First-principles data

We ran HSE06 on Rb2CdF2Br2 in I4/mmm (on the lattice of Rb2CdF2Cl2) and found that its calculated smallest valence-to-conduction band gap at the same k-point is 4.734 eV.
We ran r2SCAN+rVV10 on tetragonal YCsSe4 in P4/nbm, tetragonal (at 300 K) and found that its cubic anharmonic force as a percentage of the harmonic force at classical thermal displacements is 20, its four-phonon scattering as a percentage of all scattering of heat-carrying phonons is 6 and its wave-like tunneling share of κL in percent is 7.
When the (100) surface of LaAgSb2 in P4/nmm (ending in LaAgSb2 over LaAgSb2) is calculated with r2SCAN+rVV10, the surface relaxation Δz of the outer La atoms (relative to the slab center, outward positive) is -0.21 Å and the surface relaxation Δz of the outer Ag atoms (relative to the slab center, outward positive) is -0.39 Å.
We ran r²SCAN on rhombohedral In2MgBa in R-3m, rhombohedral and found that its compression modulus is 33 GPa.